Compound	Space group	Case	Functional	Result
Sr2YAlS5	Cmc21	-	r²SCAN	root-mean-square displacement of Sr along one axis at 0 K 0.046 angstrom; root-mean-square displacement of Y along one axis at 0 K 0.040 angstrom; root-mean-square displacement of Al along one axis at 0 K 0.052 angstrom; root-mean-square displacement of S along one axis at 0 K 0.053 angstrom
SnV4O12	C2	-	r²SCAN	computed direct band gap deformation potential ∂Eg,dir/∂ln V 1.08 eV; bulk modulus of elasticity 44.0 GPa
C6H18N2O10Te2V2	P21/c	-	r2SCAN+U+rVV10	electron effective mass parallel to the layers 32 mₑ; electron density-of-states effective mass 20 mₑ; Nc at 300 K 2.2e+21 per cm³; E_CB2 − E_CB1 0.00 eV; mh 5.4 mₑ; in-plane hole effective mass m*h,∥ 3.7 mₑ
Ca2Ni4ZnSn3	P-4m2	-	r²SCAN	Vzz at the Ca nucleus 0.21 ×10²¹ V/m²; asymmetry parameter of the electric field gradient at Ca 0.98; abs(CQ) for Ca 0.210 MHz; position of the highest-frequency peak in the calcium NQR spectrum 0.040 MHz; Vzz at the Zn nucleus 3.15 ×10²¹ V/m²; asymmetry parameter of the electric field gradient at Zn 0.00
K8As2Te	Immm	-	r2SCAN+rVV10	average Bader volume of K 24.5 Å3; average Bader volume of As 61.0 Å3; average Bader volume of Te 66.9 Å3
HfZrBiP	P63mc	-	r²SCAN	volume per atom 21.6 Å³/atom
CaLa4Al2	R-3m	-	r²SCAN	La–Al nearest-neighbor distance 3.14 angstrom; Ca–La nearest-neighbor distance 3.56 angstrom
K4UO2(PO4)2	P42/nmc	(001) surface	r²SCAN	E_surf 0.42 J m-2